* Pd3H2 (space group R-3c): r2SCAN meta-GGA total spin moment per formula unit 0.00 μB
* U2N2Te (space group P-3m1): HSE03 (remark: other calculations of this phase find no net moment) net moment per formula unit 4.0 μB
* MnRh3Sb4 (space group C2/c): r2SCAN+rVV10 total magnetic moment 3.49 μB/formula unit
* L12 FePt3: DFT (PBEsol) (remark: other calculations of this phase find no net moment) magnetic moment 4.31 μB/formula unit
* NaSrBiF6 (space group Imm2): r2SCAN meta-GGA magnetic moment per formula unit 0.00 μB
* In2V3Mo6S18 (space group P-1): r2SCAN meta-GGA net moment per formula unit 1.05 μB
* Fe4Al3Ge (space group Im-3m): DFT (PBEsol) (remark: another spin order may be lower) magnetic moment 1.67 μB per formula unit
* Mn2HfTe4 (space group P2/m): r2SCAN+rVV10 total magnetic moment 0.00 μB/formula unit
* C36H34N2NiO6 (space group P-1): r2SCAN+rVV10 magnetic moment 2.00 μB per formula unit
* Cu2TiO5 (space group C2/c): r2SCAN meta-GGA total moment μ_tot 0.00 μB per formula unit
* Sc4S3 (space group R-3m): r2SCAN meta-GGA magnetic moment per formula unit 0.00 μB
* CaLaN4 (space group C2): r2SCAN meta-GGA total magnetic moment per formula unit 0.00 μB
* BeAl2S4 (space group I-4): r2SCAN meta-GGA net magnetic moment 0.00 μB/formula unit
* Hf3Co4P4 (space group Immm): r2SCAN meta-GGA total magnetic moment 0.00 μB/formula unit
* MgVPd14 (space group P4/mmm): r2SCAN meta-GGA total magnetic moment 0.46 μB/formula unit
* AgAuBr4 (space group P2/c): rev-vdW-DF2 total spin moment 0.00 μB/formula unit
* RuNbO4 (space group C2/m): r2SCAN meta-GGA (remark: the magnetic order is undecided) net moment per formula unit 0.00 μB
* CaCd2ZnPo4 (space group I-42m): r2SCAN+rVV10 net magnetic moment 0.00 μB/formula unit
* W4CrMoN6 (space group P1): DFT (PBE) (remark: another spin order may be lower) total magnetic moment 2.07 μB/formula unit
* Mn2Rh2SbAs3 (space group Pm): vdW-DF2 magnetic moment 0.01 μB/formula unit
* Sc6Co3NiZn2 (space group I4mm): DFT (PBEsol) (remark: another spin order may be lower) magnetic moment 0.65 μB per formula unit
* Hf2TlS (space group P-6m2): r2SCAN meta-GGA net moment per formula unit 0.00 μB
* LuFe2Ge2 (space group I4/mmm): r2SCAN meta-GGA magnetic moment 5.26 μB/formula unit
* CsPuGeSe4 (space group P-1): r2SCAN+rVV10 net moment m per formula unit 5.00 μB